Simulation summary

monoclinic C10H10Br2O2 [Cc] by optB88-vdW -> calculated lowest direct bandgap 1.706 eV
Mg2Si [Fm-3m], N on Si's site by r²SCAN with HSE06 band edges -> (+/0) CTL above the VBM 0.45 eV, (+/0) CTL below the CBM 0.11 eV
tetragonal Mn2Pd9Al [P4/mmm], neutral vacancy on the Pd sublattice (V_{Pd}) (site 3 of 4), 48-atom cell, from the pure elements by PET-OMat-S (machine-learned potential) -> energy of formation 1.48 eV
K3NpO4(OH)2 [Pccn] by DFT-r2SCAN -> atomic volume 15.0 Å3/atom